crystal & symmetry & functional & remark & formation energy from the elements [eV per atom] \\
\hline
Sr2HoCu2GaO7 & Ima2 & r2SCAN+U & - & -2.45 \\
Mg2PdBi & P4/mmm, No. 123 & DFT (r2SCAN) & - & -0.38 \\
Cs3TaO2S2 & Imm2, No. 44 & DFT (PBEsol) & - & -1.79 \\
SrMnCuAs2 & I-4m2, No. 119 & DFT (r2SCAN) & - & -0.76 \\
ordered Cd0.25Zn0.75S0.75Se0.25 & R3m, No. 160 & DFT (r2SCAN) & - & -0.90 \\
LaY2Ir7Cu2 & R-3m, No. 166 & DFT (r2SCAN) & - & -0.66 \\
Ba2SiF8 & C2/m, No. 12 & SevenNet-0 (machine-learned potential) & - & -3.55 \\
Mg5VO6 & P-3m1, No. 164 & DFT (r2SCAN) & - & -2.85 \\
YRhNiB2C & I-4m2, No. 119 & N12 & - & -0.64 \\
NiPtSi2 & P2_1/m, No. 11 & DFT (r2SCAN) & - & -0.59 \\
Hf2SnVSe8 & P3m1 & MACE-MPA-0 (machine-learned potential) & doubtful: it includes the strain energy of another functional's geometry & -0.89 \\
YCo2In & Fm-3m, No. 225 & DFT (r2SCAN) & - & -0.11 \\